| Crystal | Symmetry | System | Theory | Remark | Result |
|---|---|---|---|---|---|
| ScAuSn(110) covered by KErS₂(101̄1) | - | - | r2SCAN+rVV10 with HSE06 band edges | 4f levels left out | valence offset (film less substrate) -2.76 eV; conduction offset (film less substrate) 0.28 eV |
| RuH (ruthenium monohydride) | Fm3̄m | (110)-oriented surface, thickness t = 7.0 Å | r2SCAN meta-GGA | - | work function 4.3 eV |
| CuSi | Immm | - | r2SCAN meta-GGA | without LO-TO splitting | top optical phonon 417 cm⁻¹ |
| Ba₂MnO₃ | C2/c | - | r2SCAN meta-GGA | - | Neel temperature 70 K; mean field temperature 567 K; Curie Weiss temperature -580 K; magnon bandwidth 59 meV; fastest magnon speed 26 km/s |
| MgInAlO4 | P4122 | - | r2SCAN meta-GGA | - | largest Pockels coefficient 0.02 pm/V; largest n3r 0.14 pm/V; largest n3r over the permittivity along the field 0.01 pm/V |
| Pr3Ta3N8 | P21/c | - | HSE06 hybrid DFT | 4f levels left out | computed least direct gap 0.46 eV |
| NaAgGa₂O₄(011̄3) surface | P3̄m1 | - | r2SCAN meta-GGA | - | surface energy 1.0 J/m² |
| C10H10N4 | P21212 | - | r2SCAN+rVV10 | - | energy of formation 0.0 eV per atom |
| Cd₂Zn₂SeS₃ | C2 | - | r2SCAN+rVV10 | - | bulk modulus 69 GPa |
| InGe2NbO8 | I-4m2 | - | mBJ | - | computed band gap 4.0 eV |
| InGa₂Al₅N₈ | C222 | neutral antisite aluminum on the gallium sublattice (Al(Ga)), pure-element reservoirs, 32-atom supercell | N12 | - | defect formation energy -1.5 eV |
| PdP3 | Im-3 | (211) surface, ending in 2 Pd over P and, on the other side, ending in P over P and P | r2SCAN meta-GGA | - | mean surface energy 0.87 J/m²; mean tensile surface stress averaged over directions 0.7 N/m |